Calculated properties

When Pt5Si2 (platinum silicide) (space group C2/c, no. 15) is calculated with optPBE-vdW, the conventional cell volume (28 atoms) is 439.2 Å³.
When SrYAgSSe2 (space group Cmcm, no. 63) is calculated with PET-OMat-S (machine-learned potential), the unit-cell volume (Z = 4) is 595.7 Å³.
When TiWN2 (titanium tungsten nitride) (space group P-6m2, no. 187) is calculated with r²SCAN, the cell volume V (Z = 1) is 45.40 Å³.
We ran r²SCAN on intermetallic VRh (space group Cmmm, no. 65) and found that its cell volume is 107.6 Å³, its number of formula units Z is 4 and its volume per atom is 13.45 Å³.
When AuInSn (space group P2/m) is calculated with PET-MAD-S 1.6 (machine-learned potential), the unit cell volume is 141.0 Å³, the number of formula units Z is 2 and the volume per atom is 23.50 Å³.
We ran r²SCAN on CaEu2Cl6 (space group P-3) and found that its unit cell volume (9 atoms) is 224.0 Å³.
When C40 CrSi2 (space group P6222, no. 180) is calculated with DFT-LDA, the conventional cell volume (9 atoms) is 102.2 Å³ and the volume per atom is 11.35 Å³.
When GaAlO3 (gallium aluminum oxide) (space group P2/m, no. 10) is calculated with GGA-PBEsol, the cell volume V (Z = 2) is 142.9 Å³.
When Ca3TiCAs2 (space group P-6m2, no. 187) is calculated with GGA-PBE (remark: not the ground state), the volume of the conventional unit cell (Z = 1) is 162.7 Å³ and the volume per atom is 23.25 Å³.
When Mg5Ta3N8 (space group R-3m) is calculated with r²SCAN, the conventional cell volume (hexagonal axes, 48 atoms) is 497.3 Å³ and the volume per atom is 10.36 Å³.
We ran GGA-PBEsol on B2 ScIr (space group Pm-3m) and found that its volume of the unit cell (2 atoms) is 32.51 Å³.
When AgTiS2 (silver titanium sulfide) (space group C2/m, no. 12) is calculated with GGA-PBEsol, the cell volume (16 atoms) is 292.6 Å³.
When NbMnCoAl (space group F-43m) is calculated with SevenNet-l3i5 (machine-learned potential), the cell volume V (16 atoms) is 213.4 Å³.
We ran DFT-LDA on Ga2NAs (space group R3m) and found that its unit cell volume (hexagonal axes) is 196.3 Å³ and its number of atoms in the cell is 12.
When CeCoB4 (cerium cobalt boride) (space group I4/mmm, no. 139) is calculated with r²SCAN, the conventional cell volume (Z = 8) is 490.6 Å³.
When ZnGa2SiN4 (space group I-42m, no. 121) is calculated with HSE, the unit cell volume is 172.6 Å³ and the number of atoms in the cell is 16.
When Ba4ZnCd3Sn4 (space group Imm2) is calculated with HISS, the unit cell volume is 810.1 Å³ and the number of formula units Z is 2.
We ran GGA-PBEsol on Rb2LiAgThO4 (space group Cm, no. 8) and found that its unit cell volume is 312.1 Å³ and its number of atoms in the cell is 18.
We ran HISS on intermetallic RuAl5 (space group P-62m, no. 189) and found that its cell volume is 86.85 Å³ and its number of formula units Z is 1.
When intermetallic NiPd4Au6 (space group C2/m, no. 12) is calculated with GGA-PBEsol, the conventional cell volume (22 atoms) is 341.2 Å³.
We ran GGA-PBEsol on Cu2CdMnCl6 (space group R3) and found that its unit cell volume (hexagonal axes) is 659.2 Å³, its number of atoms in the cell is 30 and its volume per atom is 21.97 Å³.
We ran HSE on YFeRuAsP (space group C2) and found that its unit cell volume is 153.7 Å³ and its number of atoms in the cell is 10.
We ran PET-MAD-S 1.6 (machine-learned potential) on Ba4SiCl4 (space group C2/m, no. 12) and found that its unit cell volume (Z = 2) is 725.9 Å³.
We ran SevenNet-0 (machine-learned potential) on Ba2LaNbO6 (barium lanthanum niobium oxide) (space group C2/m, no. 12) and found that its volume of the conventional unit cell is 333.7 Å³, its number of formula units Z is 2 and its volume per atom is 16.68 Å³.
We ran BEEF-vdW on In5AlN3Sb3 (space group Amm2, no. 38) and found that its volume of the unit cell is 529.9 Å³, its number of formula units Z is 2 and its volume per atom is 22.08 Å³.
We ran r²SCAN on SnO2 (tin oxide) (space group Fd-3m, no. 227) and found that its cell volume V is 715.5 Å³ and its number of formula units Z is 16.
We ran mBEEF on Ba5BiPO2 (space group Cm, no. 8) and found that its unit cell volume (Z = 2) is 593.3 Å³.
When SrTiGeO5 (space group C2/c) is calculated with r²SCAN, the unit-cell volume (Z = 4) is 408.3 Å³ and the volume per atom is 12.76 Å³.
We ran GGA-PBEsol on Ag2Li2TiS4 (silver lithium titanium sulfide) (space group Cm, no. 8) and found that its unit cell volume (Z = 4) is 735.7 Å³.
When SrMgSnSe4 (strontium magnesium tin selenide) (space group Fdd2, no. 43) is calculated with RPBE, the unit cell volume (Z = 32) is 7052 Å³.
When TmCuMgS3 (space group R3m) is calculated with r²SCAN+rVV10, the unit cell volume (hexagonal axes) is 366.7 Å³, the number of atoms in the cell is 18 and the volume per atom is 20.37 Å³.
When InAuO (indium gold oxide) (space group Cmme, no. 67) is calculated with GGA-PBEsol, the unit cell volume is 236.4 Å³ and the number of formula units Z is 4.